DFT (r2SCAN) predicts that MgZr₃PdPt₂Al₂ in Amm2 has a unit cell volume of 326.0 Å³, a number of atoms in the cell of 18 and a volume per atom of 18.11 Å³. DFT (PBEsol) gives In₂BiSbO₄ in P2/m a unit cell volume of 129.9 Å³ and a number of formula units Z of 1. DFT (PBEsol) gives AgAuSn₈ in C222 a unit cell volume (Z = 2) of 498.1 Å³ and a volume per atom of 24.91 Å³. DFT (PBE) gives Mo₅MnRu₁₀B₄ in P4/m a unit cell volume of 255.4 Å³, a number of atoms in the cell of 20 and a volume per atom of 12.77 Å³. DFT (r2SCAN) predicts that Bi₂HgSnF₅ in P1̄ has a unit cell volume of 362.5 Å³ and a number of atoms in the cell of 18. r²SCAN+rVV10 predicts that Ge(OH)Br in P1̄ has a unit cell volume of 141.4 Å³, a number of atoms in the cell of 8 and a volume per atom of 17.67 Å³. PET-OMAD-S+D3(BJ) (machine-learned potential) gives CsRbSe in P4/nmm a unit cell volume of 754.2 Å³ and a number of atoms in the cell of 18. hybrid DFT (HSE06) predicts that LaZn₃N₃ in P6₃/m has a unit cell volume (14 atoms) of 207.9 Å³ and a volume per atom of 14.85 Å³. hybrid DFT (HSE06) predicts that Sr₃CaAg₈ in Cm has a unit cell volume of 620.7 Å³ and a number of formula units Z of 2. DFT (PBEsol) gives sulvanite-type Cu₃NbTe₄ a unit cell volume of 208.7 Å³, a number of atoms in the cell of 8 and a volume per atom of 26.09 Å³. PET-MAD-S 1.6 (machine-learned potential) predicts that YAgTe₂ in P4̄2₁m has a unit cell volume (8 atoms) of 238.6 Å³. SCAN+rVV10 predicts that Mg₃CdTeS₃ in R3m has a unit cell volume (hexagonal axes) of 606.8 Å³, a number of formula units Z of 3 and a volume per atom of 25.28 Å³. DFT (PBE) gives LaYAl₄ in I4̄m2 a unit cell volume (Z = 2) of 258.0 Å³ and a volume per atom of 21.50 Å³. r²SCAN+rVV10 gives RbAl₃TeO₈ in R3̄m a unit cell volume (hexagonal axes, Z = 3) of 587.3 Å³. r²SCAN+rVV10 predicts that ZnTe in P63mc has a unit cell volume (32 atoms) of 899.5 Å³. DFT (r2SCAN) gives Ag₇Zn₃Ga₂ in Fmmm a unit cell volume of 780.5 Å³ and a number of formula units Z of 4. AM05 gives RbLi₂ScSb₂ in P3̄m1 a unit cell volume of 160.2 Å³, a number of atoms in the cell of 6 and a volume per atom of 26.69 Å³. TPSS predicts that Be2Si2PAs3 in C2 has a unit cell volume of 297.3 Å³ and a number of formula units Z of 2. DFT-LDA gives WNiAl₂ in Fm3̄m a unit cell volume (16 atoms) of 210.4 Å³. DFT (r2SCAN) gives LaNb₄O₆ in P4/mmm a unit cell volume of 139.8 Å³ and a number of atoms in the cell of 11. r²SCAN+rVV10 gives ZnInSn in F4̄3m a unit cell volume of 284.2 Å³ and a number of formula units Z of 4. SevenNet-0 (machine-learned potential) gives ZrRuPtSi2 in I-4m2 a unit cell volume of 158.6 Å³, a number of atoms in the cell of 10 and a volume per atom of 15.86 Å³. r²SCANh gives Bi₈SnSi₇O₂₈ in Cm a unit cell volume of 1239 Å³ and a number of formula units Z of 2. optB86b-vdW gives HfZn in Pm-3m a unit cell volume of 35.09 Å³, a number of atoms in the cell of 2 and a volume per atom of 17.55 Å³.